DFT results

crystal & symmetry & case & theory & remark & result \\
\hline
hexagonal La2O3 & P-3m1 & +1% biaxial strain in the (11-20) plane & LDA & - & energy relative to the unstrained structure 1.674 meV/atom; mean in-plane stress σ∥ (positive = tensile) 1.650 GPa \\
Hg2Cd4S3Se3 & P3m1 & -0.8% biaxial strain in the (0001) plane & r2SCAN & - & energy relative to the unstrained structure 1.147 meV/atom; mean in-plane stress σ∥ (positive = tensile) -0.724 GPa \\
hexagonal Hf₃Rh₂PdAl₃ & P6̄2m, No. 189 & biaxially strained by -1% in the (0001) plane & r2SCAN & doubtful & energy relative to the unstrained structure 0.950 meV/atom \\
trigonal Al₆P₃AsSb₂ & P3m1, No. 156 & +1% uniaxial deformation along [0001], cell otherwise fixed & mBEEF & - & energy relative to the unstrained structure 1.134 meV/atom; uniaxial stress σ (positive in tension) 1.575 GPa \\